- SrNiRh (Imma): r2SCAN cell volume V (12 atoms) 213.4 Å³
- Gd3Ag4Cd2 (Amm2): r2SCAN cell volume V 414.7 Å³, number of formula units Z 2
- KInHf2Se6 (Amm2): PBEsol cell volume V 560.6 Å³, number of atoms in the cell 20
- Rb2GeS3 (C2/m): r2SCAN+rVV10 cell volume V (Z = 4) 719.0 Å³